Simulation summary

formula  space group  case  functional  remark  result
NbNi2  I4/mmm  (001) surface, 3.9 Å film  r2SCAN  -  average DOS within approximately ±0.2 eV of the Fermi level 1.347 states/eV per atom
Mg0.7Cu0.285Au0.015 glass  -  -  r2SCAN  a learned potential made the glass  Kubo-Greenwood resistivity at room temperature 69.7 micro-ohm cm
Sr2Fe2O5  Ima2, orthorhombic  -  r2SCAN+U  -  occupation n_3d per Fe atom 5.7; occupied Fe 3d band centre relative to the VBM -5.71 eV; occupation n_2p per O atom 5.2; occupied O 2p band centre relative to the VBM -2.66 eV
Sb2Se3 (100) on an AlAs (110) substrate  -  -  r2SCAN+rVV10  -  ideal work of separation (W_sep) 0.43 J m-2; shortest interatomic distance across the interface 2.54 angstrom; interface dipole (ID) -0.72 eV